[the Bethe-Salpeter equation (on r²SCAN's bands)] SmI3·9H2O [Pmmn, no. 59]: Eb^BSE (lowest singlet exciton) = 0.867 eV, energy of the first non-dark singlet exciton relative to the lowest singlet = 38 meV, first bright exciton energy above S1 = 38 meV
[the Bethe-Salpeter equation (on r²SCAN's bands)] Rb4Na2PdGe2S8 [P-1]: Eb^BSE (lowest singlet exciton) = 1.488 eV, energy of the first non-dark singlet exciton relative to the lowest singlet = 774 meV, singlet–triplet exchange splitting of the lowest exciton = 434.7 meV